Computed values

Fe2As (P4/nmm) was studied in r2SCAN (remark: other calculations of this phase find no net moment), where its magnetic moment equals 4.88 μB per formula unit.

AgNbO3 (R-3) was studied in r2SCAN+rVV10, where its magnetic moment equals 0.00 μB per formula unit.

Within r2SCAN+rVV10, CsNaI2F4 (C2/c) is found to have a magnetic moment of 0.00 μB per formula unit.

Within r2SCAN, SrFe2Ge2 (Pmmn) is found to have a magnetic moment of 0.00 μB per formula unit.

Within r2SCAN, NaAg3S2 (Fd-3m) is found to have a magnetic moment of 0.00 μB per formula unit.

Ta4GeC3 (R-3m) was studied in r2SCAN, where its magnetic moment equals 0.00 μB per formula unit.

Rb2RuO4 (P21/c) was studied in r2SCAN, where its magnetic moment equals 0.00 μB per formula unit.

KMnZrF7 (Cmcm) was studied in r2SCAN+U (remark: the magnetic order is undecided), where its magnetic moment equals 5.0 μB per formula unit.

ZnSb2O4 (C2/m) was studied in r2SCAN+rVV10, where its magnetic moment equals 0.00 μB per formula unit.

Ba2CoZnO2Se2 (P3m1) was studied in LDA (remark: not the ground state), where its magnetic moment equals 2.98 μB per formula unit.

Within r2SCAN+rVV10, PbTi2O6 (Pbcn) is found to have a magnetic moment of 0.00 μB per formula unit.

CrSb3S8 (R-3m) was studied in r2SCAN+rVV10, where its magnetic moment equals 1.93 μB per formula unit.